DFT results

- hexagonal CaAgTl(10-12) surface [P-6m2, hexagonal]: r2SCAN E$_{surf}$ 0.71 J/m²
- trigonal ZnVAsO$_{6}$ [P-31c, trigonal]: r2SCAN ratio of bulk modulus to shear modulus 2.66, longitudinal wave speed c$_{L}$ 6.76 km/s, transverse sound velocity 3.38 km/s, mean sound velocity v$_{m}$ 3.79 km/s, θ$_{D}$ 523 K, theoretical minimum κ$_{L}$ 1.6 W/m·K
- MnPd3O8 [R-3m]: r2SCAN C11 172 GPa, C12 63.0 GPa, C13 52.7 GPa, C33 182 GPa, C44 50.9 GPa, C14 18.0 GPa
- CuPtGaO4 [Imma], holes: r2SCAN with spin–orbit coupling (remark: The undoped crystal's own electrons and holes change the coefficient by 10 μV/K or more up to 10¹⁹ per cm³ at 600 K and up to 10²⁰ at 900 K, and the second set's often at heavier doping and lower temperature too. Those values, of which some even have their sign reversed, hang on the gap, and on giving electrons and holes the same relaxation time. r2SCAN usually makes a gap too narrow. HSE06 gives these bands a gap of 1.43 eV; The holes are so heavy that they may hop rather than move in bands, which the calculation assumes) Seebeck coefficient S at T = 900 K and doping concentration 1e+18 cm⁻³ -305 μV/K, Seebeck coefficient S at T = 900 K and doping concentration 1e+19 cm⁻³ -291 μV/K, Seebeck coefficient S at T = 900 K and doping concentration 1e+20 cm⁻³ 27 μV/K, Seebeck coefficient S at T = 900 K and doping concentration 1e+21 cm⁻³ 278 μV/K
- zinc-blende GaAs [F-43m], Si on Ga's site next to a vacancy of As: r2SCAN (remark: Si_Ga–v_As can rearrange into a lower defect; v_As can rearrange into a lower defect) pair binding energy (positive = bound) for Si$_{\mathrm{Ga}}^{+}$ + V$_{\mathrm{As}}^{+}$ ⇌ (Si$_{\mathrm{Ga}}$-V$_{\mathrm{As}}$)$^{2+}$ -0.10 eV, pair binding energy (positive = bound) for Si$_{\mathrm{Ga}}^{+}$ + V$_{\mathrm{As}}^{-}$ ⇌ (Si$_{\mathrm{Ga}}$-V$_{\mathrm{As}}$)$^{0}$ 0.39 eV
- rhombohedral Ni$_{2}$ScSnO$_{6}$ [R3, rhombohedral]: r2SCAN+U formation energy from the elements -2.02 eV/atom
- Pd9Te4 [P21/c]: r2SCAN ħω_p 1.56 eV, root mean square (RMS) electron velocity on the Fermi surface 2.16 ×10⁵ m/s, bulk resistivity × electron mean free path 48.0 ×10⁻¹⁶ Ω m², minimum plasma frequency 1.39 eV, highest plasma frequency ω$_{p}$ in any direction 1.78 eV, product of resistivity and electron mean free path along the most favourable axis 39.6 ×10⁻¹⁶ Ω m²
- tetragonal hafnium(IV) silicate (HfSiO$_{4}$) [I4$_{1}$/amd, tetragonal], defect pair of hafnium-site yttrium and antisite silicon on the hafnium sublattice: HSE06 (remark: the host may rearrange around Si_Hf–Y_Hf(+1); the host may rearrange around Si_Hf(+2)) pair binding energy (positive = bound) for Si$_{\mathrm{Hf}}^{2+}$ + Y$_{\mathrm{Hf}}^{-}$ ⇌ (Si$_{\mathrm{Hf}}$-Y$_{\mathrm{Hf}}$)$^{+}$ 0.85 eV